crystal	symmetry	system	method	remark	work function φ [eV]	observed
ReBe2	P63/mmc	(10-10) surface, ending in half a plane of Be over 2 Be and Re2Be	r2SCAN	-	4.7	-
(10-10)-oriented Ag₅Mg surface	P-62m	-	r2SCAN	-	4.1	-
(112)-oriented CoGa₅Sc surface	P4/mmm	without spin polarization	r2SCAN	-	4.5	-
In₃MgY₄	-	thin (100)-oriented layer, thickness ≈ 10 Å, indexed as {110} in the underlying cubic cell, Ga substituted for the outermost In	PBEsol	-	3.6	-
(100)-oriented AgGa₆Sr surface	P4/mmm	top layer 4 Ga, then SrAgGa₂	r2SCAN	-	4.6	-
CeRh2P2	P4/nmm	(001) surface, ending in half a plane of P over Rh	r2SCAN	-	5.5	-
Zr2Ta3Ge4	P21/c	(010) surface, 13.9 Å film	PBEsol	-	3.7	-
(114)-oriented La₃Sn₄ surface	Cmcm	-	PBEsol	-	3.5	-
(100)-oriented Mg₅Sb surface	Cmmm	8.9 Å thin film	r2SCAN+D3(BJ)	-	3.8	-
(012)-oriented AcAs₂Cu surface	P2₁/m	-	r2SCAN+rVV10	-	3.9	-
(100)-oriented Ni₆S₂Si surface	I4mm	3.5 Å thin film	HSE06	-	4.9	-
ScZrRu2	Fm-3m	(110) surface, 4.5 Å film	PBEsol	-	4.2	-
(110)-oriented Al₂BaPdPt surface	Cmme	6.7 Å thin film	PBEsol	-	3.4	-
(11-20)-oriented CuSb₃Ti₅ surface	P6₃/mcm	-	r2SCAN	-	4.3	-
(110)-oriented GaZr₂ surface	I4/mcm	top layer 2 Zr, then Zr	r2SCAN	-	3.4	-
(10-11)-oriented Nb₃Ta₄ surface	R-3m	top layer Nb, then Nb and Ta	r2SCAN	-	3.8	-
(101)-oriented PZr₃ surface	P4₂/n	-	PBEsol	-	3.6	-
La2Mn3Cu9P7	P-6	(10-10) surface, ending in Cu over P	r2SCAN	-	3.1	-
(0001)-oriented BNb₂Se surface	P6₃/mmc	-	r2SCAN	-	5.0	-
(0001)-oriented epsilon-CW₂ surface	-	top layer 3 W, then 2 C	r2SCAN	-	5.0	CW2 (phase not stated): work function = 4.58 eV (Richardson constant 190 A/cm2K2)
LaRu2Ge2	I4/mmm	(001) surface, ending in La over Ge	r2SCAN	-	2.0	-
BO₃Sb	-	Zn_Sb in a sheet, 1 out of 6	LDA	doubtful	6.4	-
HfTaSi	P-62m	(10-10) surface	r2SCAN	-	4.1	-
(110)-oriented cubic NbO₃Sr surface	-	top layer half a layer of O, then SrNbO	r2SCAN	-	2.9	-